First-principles data

amorphous Si18.4Y15.7La4.2O51.1N10.5 was studied in r2SCAN meta-GGA (remark: a learned potential made the glass), where its formation energy equals -3.047 eV per atom.

amorphous germanium-arsenic-tellurium (13 at.% Ge, 36 at.% As and 51 at.% Te) was studied in r2SCAN+D3 (remark: a learned potential made the glass), where its formation energy equals 0.092 eV per atom.

amorphous Si19.8Sr11.4Ti2.9Ta2.6O63.3 was studied in r2SCAN meta-GGA (remark: a learned potential made the glass), where its formation energy equals -3.090 eV per atom.

amorphous Ga12Si11Se77 was studied in r2SCAN+D3 (remark: a learned potential made the glass), where its formation energy equals -0.264 eV per atom.

amorphous Si52La48 oxynitride with 6% N was studied in r2SCAN meta-GGA (remark: a learned potential made the glass), where its formation energy equals -3.210 eV per atom.

Within r2SCAN meta-GGA, amorphous Si58Y29Ta13 oxynitride with 12% N (remark: a learned potential made the glass) is found to have a formation energy of -2.912 eV per atom.

amorphous Si24.3Al8Ti2.4O65.3 was studied in r2SCAN meta-GGA (remark: a learned potential made the glass), where its formation energy equals -2.952 eV per atom.

Within r2SCAN meta-GGA, amorphous Si30.8Mg3.8O65.4 (remark: a learned potential made the glass) is found to have a formation energy of -2.893 eV per atom.

amorphous Si59Y29Sc12 oxide was studied in r2SCAN meta-GGA (remark: a learned potential made the glass), where its formation energy equals -3.257 eV per atom.